First-principles data

Crystal & Space group & Method & Result \\
\hline
CdNiF$_6$ & #148 & PBEsol & E$_f$ -1.72 eV atom⁻¹ \\
Si(100) with a KMgF$_3$(100) overlayer & - & r²SCAN+rVV10 with HSE06 band edges & E$_v$(KMgF$_3$) - E$_v$(Si) -4.87 eV; E$_c$(KMgF$_3$) - E$_c$(Si) 3.81 eV \\